We ran MS-B86bl on InSc₂YN (P4/mmm, no. 123) and found that its unit cell volume (Z = 1) is 97.76 Å³. We ran HSE06 on Sr6LiMgPd6 (C2/m) and found that its volume of the unit cell is 734.9 Å³ and its number of atoms in the cell is 28.